Calculated properties

BiTmTe3 [R3m, No. 160] was studied in r2SCAN+U+rVV10, where its conventional cell volume (hexagonal axes) equals 507.8 Å³, its number of formula units Z equals 3 and its volume per atom equals 33.85 Å³. Within hybrid DFT (HSE06), PbGeO4 [P21/c] is found to have a cell volume (12 atoms) of 125.1 Å³. Within DFT-LDA, NaSbSe2 [R-3m, No. 166] is found to have a volume of the unit cell (hexagonal axes, Z = 3) of 292.4 Å³. Pb2SnCs3Br9 [P-3m1, No. 164] was studied in vdW-DF-C09, where its volume of the conventional unit cell equals 582.5 Å³ and its number of atoms in the cell equals 15. Within vdW-DF-C09, TaSnSe4 [P2/m] is found to have a cell volume V of 149.3 Å³ and a number of atoms in the cell of 6. α-SnO [P4/nmm, No. 129] was studied in rev-vdW-DF2, where its unit-cell volume (Z = 2) equals 77.22 Å³ and its volume per atom equals 19.30 Å³. TiCu3LiS4 [P-43m, No. 215] was studied in AM05, where its unit cell volume equals 160.8 Å³ and its number of atoms in the cell equals 9. Within SevenNet-0 (machine-learned potential), Ag2Na3F5 [Immm, No. 71] is found to have a volume of the conventional unit cell (20 atoms) of 287.2 Å³. MgO [Pm-3n, No. 223] was studied in MACE-MPA-0 (machine-learned potential), where its volume of the conventional unit cell equals 178.6 Å³ and its number of formula units Z equals 6. In4Al2AsBi5 [P3m1, No. 156] was studied in hybrid DFT (HSE06), where its conventional cell volume (Z = 1) equals 414.1 Å³. Al2PuGe [P4/mmm, No. 123] was studied in DFT (r2SCAN), where its cell volume V (Z = 1) equals 75.96 Å³ and its volume per atom equals 18.99 Å³. Within r2SCAN+U, Cu5Mn2O10 [P-1] is found to have a unit cell volume (17 atoms) of 198.9 Å³ and a volume per atom of 11.70 Å³. Within DFT (PBEsol), Ruddlesden–Popper Hf2Ba3S7 [I4/mmm, No. 139] is found to have a unit cell volume of 613.5 Å³, a number of atoms in the cell of 24 and a volume per atom of 25.56 Å³. Within DFT (r2SCAN), CoMoTi2 [P4/mmm, No. 123] is found to have a volume of the conventional unit cell (4 atoms) of 58.08 Å³. Within DFT (PBEsol), Al3Co6MoHf2 [P4/mmm, No. 123] is found to have a unit cell volume (12 atoms) of 155.6 Å³ and a volume per atom of 12.97 Å³. Na2BrCl [P4/mmm, No. 123] was studied in DFT-LDA, where its cell volume equals 90.01 Å³, its number of formula units Z equals 1 and its volume per atom equals 22.50 Å³. Within DFT (PBEsol), CsBr2F [P4/mmm, No. 123] is found to have a unit-cell volume of 130.1 Å³ and a number of atoms in the cell of 4. Within DFT (PBEsol), Ni3Fe5 [R32, No. 155] is found to have a cell volume V (hexagonal axes, Z = 3) of 268.0 Å³. Within DFT (PBE), TiZr3Hf3N7 [I4mm, No. 107] is found to have a unit cell volume of 325.5 Å³ and a number of formula units Z of 2. Within DFT (r2SCAN), Cu2ZnTiO4 [P2/m] is found to have a cell volume V (8 atoms) of 91.52 Å³ and a volume per atom of 11.44 Å³. TiTa3C4 [Cmmm, No. 65] was studied in MS2, where its volume of the unit cell equals 172.6 Å³, its number of atoms in the cell equals 16 and its volume per atom equals 10.79 Å³. Within DFT (PBEsol), Sn2InPd9 [P-3m1, No. 164] is found to have a unit cell volume (Z = 1) of 188.0 Å³ and a volume per atom of 15.67 Å³. AlIn2As2Sb [I-4m2, No. 119] was studied in PET-MAD-S 1.6 (machine-learned potential), where its volume of the conventional unit cell equals 340.6 Å³ and its number of formula units Z equals 2. HgCuCa4Ba2 [P4/mmm, No. 123] was studied in DFT (r2SCAN), where its conventional cell volume equals 297.8 Å³, its number of atoms in the cell equals 8 and its volume per atom equals 37.23 Å³.